With r²SCAN+rVV10, from the optical spectrum, we obtain for Ti4NiBi2 (space group I4/mcm) a Drude plasma frequency of 1.10 eV. With HSE06, we obtain for AgAlGeS4 (space group I-4) (-1% uniaxial strain along [001]) (remark: doubtful) a m_e* of 0.86 mₑ. With r2SCAN, we obtain for NaLi₃B₂F₁₀ (space group C2/m) (-0.5% biaxial strain in the (001) plane) a theoretical E_gap of 8.35 eV. With r²SCAN+rVV10, we obtain for FrBiCl₁₄ (francium bismuth chloride) (space group P1) an intralayer electron effective mass of 36 mₑ, a density of states effective mass for electrons of 16 mₑ, a conduction band effective density of states N_c at 300 K of 1.7e+21 per cm³, an energy difference between the first and second conduction bands of 0.09 eV, a hole eff. mass of 11 mₑ and an in-plane m_h* of 9.2 mₑ. With r2SCAN, we obtain for Hf₃Ru₄Ge (hafnium ruthenium germanide) (space group Pmmm) a stiffness coefficient c11 of 389 GPa, a stiffness coefficient c12 of 130 GPa, a stiffness coefficient c13 of 128 GPa, a stiffness coefficient c22 of 343 GPa, a stiffness coefficient c23 of 170 GPa and a stiffness coefficient c33 of 357 GPa. With r²SCAN+rVV10, we obtain for Co₂Se₃S (space group C2/m) a real permittivity ε′ at 633 nm of 2.3 and an Im(ε) at 633 nm of 17. With r2SCAN, we obtain for FeIr₅In₄ intermetallic (space group P4/mmm) a density of states at the Fermi level of 0.37 per eV per atom. With HSE06, we obtain for CsTl2BiBr6 (space group R3) a theoretical min. direct gap of 3.90 eV, a theoretical E_g (with SOC) of 2.76 eV and a theoretical direct band gap with SOC of 2.80 eV. With r2SCAN, we obtain for Ca₃Mg₇Cu₄ intermetallic (space group C2/m) a worst-axis resistivity scaling figure of merit ρ_0 × λ of 21.5 ×10⁻¹⁶ Ω m². Calculations on Sr₃P₂O₂S₆ (space group P-3m1) with r2SCAN yield an average Bader charge of Sr of 1.62 e, an average Bader charge of P of 2.39 e, an average Bader charge of O of -1.56 e and an average Bader charge of S of -1.09 e. Calculations on GdMg₂MnH₈ (gadolinium magnesium manganese hydride) (space group P-3m1) with r²SCAN shifted to the HSE06 gap yield an ordinary refractive index at 589 nm of 2.50 and a n_c(589 nm) of 2.79. With r²SCAN+rVV10, we obtain for cubic indium arsenide (100) with a tetragonal magnesium germanium arsenide (001) overlayer a minimum distance across the interface of 2.45 Å.